Calculated properties

HSE06 with spin–orbit coupling run on Cu2Al2Se3S [C2], electrons finished: S at carrier concentration 1e+18 cm⁻³ and T = 600 K = -372 uV/K, S at carrier concentration 1e+19 cm⁻³ and T = 600 K = -186 uV/K, S at carrier concentration 1e+20 cm⁻³ and T = 600 K = -78 uV/K